{"formula": "copper diselenite (CuSe₂O₅)", "sg": "C2/c, #15", "xc": "r2SCAN+rVV10", "volume of the unit cell [Å³]": 433.0, "number of formula units Z": 4}
{"formula": "Mg2CuScS4", "sg": "Pmm2", "xc": "PET-OMAD-S (machine-learned potential)", "volume of the unit cell (Z = 1) [Å³]": 171.8}
{"formula": "Al2B4N5P", "sg": "Cm", "xc": "rev-vdW-DF2", "volume of the unit cell [Å³]": 245.3, "number of atoms in the cell": 24}
{"formula": "Ba₂ZnIn₇", "sg": "P4̄m2, #115", "xc": "r²SCAN", "volume of the unit cell [Å³]": 291.1, "number of atoms in the cell": 10}
{"formula": "MoRu", "sg": "P6̄m2, #187", "xc": "SevenNet-0 (machine-learned potential)", "volume of the unit cell [Å³]": 29.85, "number of atoms in the cell": 2}
{"formula": "Ag₃Te₂", "sg": "P4/nmm, #129", "xc": "r²SCAN", "volume of the unit cell (10 atoms) [Å³]": 262.2}
{"formula": "SrCa₃Ni", "sg": "Pmn2₁, #31", "xc": "r2SCAN+rVV10", "volume of the unit cell (10 atoms) [Å³]": 366.5}
{"formula": "TiFeIrIn", "sg": "F-43m", "xc": "r²SCAN", "volume of the unit cell (16 atoms) [Å³]": 236.8}